Calculated properties

r2SCAN+rVV10 run on IrBa₂Si (space group R3m) finished: resistivity times mean free path along worst axis = 132 ×10⁻¹⁶ Ω m²